With r²SCAN+rVV10, we obtain for 2H-AgAlO2 a bulk modulus of 180 GPa. With MS0, we obtain for a (100)-oriented Br5Fr4Tl surface (space group I4) (11.3-Å-thick slab) a surface ionization energy of 5.43 eV. Calculations on IrCu7 (space group P-6m2) with r2SCAN yield a calculated band gap of 0.00 eV. With r²SCAN+rVV10 with HSE06 band edges, we obtain for molybdenum ditelluride (0001) [P63/mmc] covered by alumina (0001) [R-3c] a valence offset (film less substrate) of -1.89 eV and a conduction offset (film less substrate) of 5.10 eV.